Compound & Symmetry & Theory & Result \\
\hline
In2BSb3 & Imm2, no. 44 & PBE+D3(BJ) & volume of the unit cell (Z = 2) 342.3 Å³ \\
MgGd3O & R-3m, no. 166 & HSE06 & unit cell volume (hexagonal axes) 352.4 Å³; number of atoms in the cell 15 \\
HfPtSi2 & Pmn21, no. 31 & r2SCAN & unit cell volume (Z = 2) 123.0 Å³; volume per atom 15.37 Å³ \\
Sn3Ge4Se4Te3 & R3m, no. 160 & SevenNet-0 (machine-learned potential) & unit-cell volume (hexagonal axes) 1177 Å³; number of atoms in the cell 42 \\
La2AgGa3 & Cm, no. 8 & PBEsol & unit cell volume (12 atoms) 267.9 Å³ \\
Li16Ta15SbO48 & Cm & r²SCANh & conventional cell volume 1611 Å³; number of formula units Z 2 \\
In2AlGaSb3As & Cm, no. 8 & PBEsol & volume of the conventional unit cell 479.7 Å³; number of formula units Z 2 \\
CuCo2Ni2 & C2/m & r2SCAN & unit cell volume 107.4 Å³; number of formula units Z 2 \\
PbMg2ZnTe4 & Pmm2, no. 25 & MS1 & volume of the conventional unit cell (Z = 1) 283.2 Å³; volume per atom 35.40 Å³ \\
RbRhP & P4/nmm, no. 129 & r2SCAN & unit cell volume 175.7 Å³; number of formula units Z 2 \\
MoCo3 & Pm-3m, no. 221 & PBE & cell volume V (4 atoms) 46.08 Å³; volume per atom 11.52 Å³ \\
PdRu & P-3m1, no. 164 & MS-PBEl & unit cell volume (Z = 4) 112.7 Å³ \\
cubic caesium lead bromide & - & r2SCAN & unit cell volume 209.2 Å³; number of formula units Z 1; volume per atom 41.85 Å³ \\
In2ZnSnO4 & P-3m1 & PBEsol & conventional cell volume (Z = 1) 127.0 Å³ \\
cubic sodium metatantalate & Pm-3m, no. 221 & PW91 & cell volume (5 atoms) 62.42 Å³; volume per atom 12.48 Å³ \\
ZnGaBi & F-43m, no. 216 & PBEsol & volume of the conventional unit cell (12 atoms) 282.3 Å³ \\
AcOBr & P4/nmm & HSE06 & volume of the unit cell (Z = 2) 140.7 Å³; volume per atom 23.45 Å³ \\
InAlTe2 & I4/mcm, no. 140 & r²SCAN+rVV10 & volume of the conventional unit cell 484.8 Å³; number of formula units Z 4 \\
Ti3Si5 & P-62m, no. 189 & MS0 & cell volume 115.0 Å³; number of formula units Z 1 \\
Zn2NiSi & P63/mmc, no. 194 & r2SCAN & unit cell volume 104.9 Å³; number of atoms in the cell 8 \\
PdNiSi2 & Pmc21, no. 26 & PET-OMat-S (machine-learned potential) & unit cell volume 108.3 Å³; number of formula units Z 2 \\
C16H17NO4 & P21, no. 4 & r²SCAN+rVV10 & volume of the unit cell 670.3 Å³; number of formula units Z 2 \\
ZrSi2N4 & P21/m, no. 11 & PBEsol & unit cell volume 173.3 Å³; number of formula units Z 2 \\
TiHgGa2 & P4/mmm, no. 123 & r2SCAN & conventional cell volume 67.60 Å³; number of formula units Z 1 \\
K2In2O2TeS & Pmm2 & r2SCAN & volume of the unit cell (8 atoms) 213.6 Å³; volume per atom 26.70 Å³ \\
InSnSb & P63mc, no. 186 & HSE06 & unit cell volume (6 atoms) 178.7 Å³ \\
Zr3Si5C8 & P-4, no. 81 & LDA & cell volume (16 atoms) 193.0 Å³ \\
MnCu2 & Cmme, no. 67 & r2SCAN & volume of the unit cell 299.0 Å³; number of formula units Z 8 \\
AgAl5 & P-3m1, no. 164 & r2SCAN & cell volume V 96.90 Å³; number of atoms in the cell 6 \\
Nb3Co4Ge4 & Immm & HSE06 & conventional cell volume (Z = 2) 298.3 Å³ \\
NiCu & Pm-3m, no. 221 & EAM (force field) & unit cell volume 24.21 Å³; number of atoms in the cell 2; volume per atom 12.10 Å³ \\
SnO & Cmcm & HSE06+D3 & cell volume V 159.2 Å³; number of atoms in the cell 8; volume per atom 19.90 Å³ \\